Simulation summary

B1WC run on tetragonal KGaSe₂ (I4̄2d, No. 122) finished: unit cell volume = 449.6 Å³, number of atoms in the cell = 16, volume per atom = 28.10 Å³
r2SCAN run on hexagonal CaAgTe₂ (P6₃/mmc, No. 194) finished: volume of the conventional unit cell = 239.8 Å³, number of atoms in the cell = 8, volume per atom = 29.98 Å³
MS-PBEl run on orthorhombic La₂NiSi₃ (Pmm2, No. 25) finished: unit-cell volume (Z = 1) = 125.1 Å³
PBE run on Pb3ZrTi2O9 (Cmm2) finished: unit cell volume = 428.2 Å³, number of formula units Z = 2
CHGNet 0.3.0 (machine-learned potential) run on LaRh3B (Pm-3m) finished: unit-cell volume (5 atoms) = 78.95 Å³
PBEsol run on orthorhombic ordered GaP₀.₂As₀.₈ (Imm2, No. 44) finished: unit-cell volume (20 atoms) = 442.5 Å³
PBEsol run on hexagonal NbVP (P6̄2m, No. 189) finished: cell volume V = 122.5 Å³, number of formula units Z = 3
HSE06 run on monoclinic Ba₃SrPd₄Te₄ (C2, No. 5) finished: unit-cell volume = 693.3 Å³, number of formula units Z = 2
PBEsol run on tetragonal ordered NiVSi₁.₅Ge₀.₅ (P4mm, No. 99) finished: unit-cell volume = 96.77 Å³, number of atoms in the cell = 8
r2SCAN+rVV10 run on trigonal Tl₂HfO₃ (P3̄, No. 147) finished: cell volume (Z = 2) = 222.4 Å³, volume per atom = 18.53 Å³
MACE-MPA-0 (machine-learned potential) run on Ge3N2O3 (Cmc21) finished: unit cell volume (32 atoms) = 361.5 Å³
r2SCAN run on hexagonal Ta₂NbVN₄ (P6̄m2, No. 187) finished: volume of the unit cell (8 atoms) = 82.29 Å³, volume per atom = 10.29 Å³
SG4 run on tetragonal La₄AuGa (P4/mmm, No. 123) finished: cell volume V (Z = 1) = 165.1 Å³
r2SCAN run on tetragonal ordered Cs₀.₅K₀.₅LiTe (P4mm, No. 99) finished: cell volume (6 atoms) = 201.6 Å³, volume per atom = 33.60 Å³
HSE06 run on FePdNi (C2/m) (remark: doubtful: it relaxed to a cell whose proportions differ from the given one's by over 8%) finished: volume of the conventional unit cell (Z = 4) = 158.4 Å³, volume per atom = 13.20 Å³
PBE run on L21 VMn₂Al (remark: doubtful) finished: unit-cell volume = 196.3 Å³, number of formula units Z = 4